Calculated properties

1. paralaurionite (Pb(OH)Cl), electrons: r²SCAN + spin-orbit coupling Seebeck coefficient at 600 K and a carrier concentration of 1e+18 cm⁻³ -565 uV/K, Seebeck coefficient at 600 K and a carrier concentration of 1e+19 cm⁻³ -368 uV/K, Seebeck coefficient at 600 K and a carrier concentration of 1e+20 cm⁻³ -178 uV/K, Seebeck coefficient at 600 K and a carrier concentration of 1e+21 cm⁻³ -41 uV/K
2. triclinic MnV$_2$TeO$_7$ (space group P-1): r²SCAN+U shifted to the HSE06 gap direct absorption edge (α = 1 μm⁻¹) 2.84 eV, calculated offset of the absorption onset above the band gap 0.04 eV, direct absorption edge (α = 10 μm⁻¹) 3.47 eV, direct-transition absorption coefficient α(589 nm) 0.00 per μm, theoretical maximum power conversion efficiency of a 0.5 μm thick solar cell from direct absorption 6.3 %
3. rhombohedral TiNb$_3$C$_4$ (space group R-3m), spin-orbit: if heavy: r²SCAN ρ(300 K) for 8 nm × 8 nm wire (r2SCAN, SOC-corrected where applicable) 37.6 μΩ-cm
4. triclinic SrCaYBiO$_6$ (0 1 0) surface (space group P-1), O-terminated, with O and SrO beneath and, on the other side, O-terminated, with O and Ca beneath: r²SCAN surface energy γ̄ (mean of top and bottom surfaces) 1.25 J/m², occupied surface-state energy relative to the VBM 0.77 eV, bulk CBM minus lowest unoccupied surface-state energy 0.47 eV, average isotropic surface stress (positive = tensile) 0.2 N/m
5. tetragonal ZnIn$_2$SnP$_4$ (space group I-42m): AMSET without the carriers' screening of phonons (r²SCAN's bands fitted to HSE06's, with spin-orbit coupling) fraction of electron scattering due to polar phonons in the pure crystal at 600 K 94 %, n-type power factor anisotropy at 600 K (AMSET, best-axis peak over worst-axis value at the same doping) 1.3, peak n-type thermoelectric power factor S²σ at 600 K along the most favorable axis, from AMSET 11.0 μW/(cm K²), electrical conductivity σ calculated with AMSET for 10¹⁹ cm⁻³ electron doping at 600 K 487 S/cm, electron drift mobility μ computed using AMSET at a carrier density of 10¹⁹ cm⁻³ and 600 K 304 cm²/(V s)
6. Cs2TiBr4Cl2 (space group C2/m): r²SCAN+rVV10 Ti–Cl nearest-neighbor distance 2.34 Å, Ti–Br nearest-neighbor distance 2.52 Å, Cs–Br nearest-neighbor distance 3.64 Å
7. ThNF (space group R-3m), +2.25% biaxial strain in the (0001) plane: r²SCAN frequency of the lowest Γ-point optical mode (negative values denote imaginary frequencies) 96.06 cm-1
8. monoclinic Ba$_6$BiP$_3$ (space group P2$_1$/m): r²SCAN+rVV10 mass density 4.66 g/cm³, energy relative to competing phases 18 meV/atom, E$_{coh}$ per atom 3.88 eV/atom
9. cubic KLiRbIrH$_6$ (space group F-43m): r²SCAN mass density 3.858 g/cm³, avg. NN distance r$_{NN}$ 1.998 Å, unit cell dimension a 8.281 Å, mean Li-site bond distance (CN = 12) 2.957 Å
10. amorphous Fe$_{0.52}$Co$_{0.28}$B$_{0.2}$ alloy: r²SCAN (remark: a learned potential made the glass) ρ 7.678 g/cm³, mean coordination number ⟨r⟩ 12.255, average bond length 2.456 Å, formation energy 0.007 eV/atom
11. ThMn12-type YCo$_{12}$: r²SCAN + spin-orbit coupling net spin magnetization 1.55 T
12. Y3PdIn5 (space group P31m), neutral Pd interstitial, 27-atom cell, from the pure elements: r²SCAN E$_{form}$ 0.5 eV